Computed values

Within r²SCAN, Ba3ZrRuO7 (I4mm) is found to have a bulk-to-shear modulus ratio of 1.89, a v_l of 5.73 km/s, a S-wave velocity V_S of 3.19 km/s, an average elastic wave velocity v_m of 3.55 km/s, a Θ_D of 427 K and a κ_ph,min of 1.1 W m⁻¹ K⁻¹.